Computed values

SrCaLu<sub>4</sub>O<sub>8</sub> [Amm2, orthorhombic] by r2SCAN meta-GGA → volume of the unit cell (28 atoms) 386.7 Å³
V<sub>2</sub>Rh<sub>3</sub>PtGe<sub>2</sub> [P-4m2, tetragonal] by DFT (PBE) → volume of the unit cell 113.7 Å³, number of atoms in the cell 8
NaLaIn2Cl6 [R3] by r²SCAN0+SOC → volume of the unit cell (hexagonal axes) 956.0 Å³, number of atoms in the cell 30
HfGaAl2 [Fmmm] by MS-PBEl → volume of the unit cell 274.2 Å³, number of atoms in the cell 16
Co<sub>4</sub>NiAu [P4/mmm, tetragonal] by DFT (PBEsol) → volume of the unit cell 69.76 Å³, number of formula units Z 1, volume per atom 11.63 Å³
Ni<sub>5</sub>Pt<sub>4</sub> [I4/mmm, tetragonal] by DFT (PBEsol) → volume of the unit cell (18 atoms) 226.4 Å³, volume per atom 12.58 Å³
Pb2SSe [P4/nmm] by DFT (PBEsol) → volume of the unit cell 216.2 Å³, number of formula units Z 2
GeZrN<sub>2</sub> [P-6m2, hexagonal] by r²SCAN+SOC → volume of the unit cell 51.13 Å³, number of atoms in the cell 4
Hf2ZrTiSe8 [I-4] by PBE+U → volume of the unit cell 584.5 Å³, number of formula units Z 2, volume per atom 24.35 Å³
Cs<sub>4</sub>GaPCl<sub>12</sub> [R-3m, rhombohedral] by DFT (PBEsol) → volume of the unit cell (hexagonal axes) 1601 Å³, number of formula units Z 3
NaLaRe<sub>2</sub>O<sub>6</sub> [Pmc2<sub>1</sub>, orthorhombic] by HSE06 hybrid DFT → volume of the unit cell (Z = 2) 242.0 Å³, volume per atom 12.10 Å³
NaLaTe<sub>2</sub> [R-3m, rhombohedral] by DFT (PBEsol) → volume of the unit cell (hexagonal axes) 401.8 Å³, number of atoms in the cell 12, volume per atom 33.48 Å³
AlB<sub>4</sub>N<sub>3</sub>P<sub>2</sub> [Imm2, orthorhombic] by vdW-DF-cx → volume of the unit cell (20 atoms) 188.0 Å³
Cu<sub>2</sub>ZnSnS<sub>2</sub>Se<sub>2</sub> [C2, monoclinic] by SCAN+rVV10 → volume of the unit cell 336.7 Å³, number of formula units Z 2, volume per atom 21.04 Å³
Sc4In3N7 [R3m] by DFT (PBE) → volume of the unit cell (hexagonal axes) 511.3 Å³, number of atoms in the cell 42
Zn<sub>2</sub>CrS<sub>4</sub> [Cm, monoclinic] by r²SCAN+rVV10 → volume of the unit cell (Z = 22) 2891 Å³, volume per atom 18.77 Å³